Calculated properties

| Crystal | Symmetry | Functional | Strong-absorption onset (α = 10 μm⁻¹) [eV] | R at 589 nm [%] | Refractive index at a wavelength of 589 nm | Imaginary refractive index (589 nm) | Imaginary refractive index (193 nm) |
|---|---|---|---|---|---|---|---|
| Pb2AlTaO6 | Fm-3m | HSE06 | 4.639 | 16.40 | 2.361 | 0.000 | 1.554 |